1. La3Zn3Ge2SbO14 (P321, No. 150): HSE06 hybrid DFT computed least direct gap 4.84 eV, computed band gap with spin-orbit coupling 4.77 eV, computed least direct gap with spin-orbit coupling 4.83 eV
2. AgCuF3 (C2/m, No. 12): HSE06 hybrid DFT computed least direct gap 3.22 eV
3. Fr2Hf(BO3)2 (R-3m, No. 166): r2SCAN meta-GGA computed least direct gap 3.32 eV, computed band gap with spin-orbit coupling 3.32 eV, computed least direct gap with spin-orbit coupling 3.32 eV
4. W2MoTe2Se2S2 (P3m1): HSE06 hybrid DFT computed least direct gap 0.28 eV, computed band gap with spin-orbit coupling 0.00 eV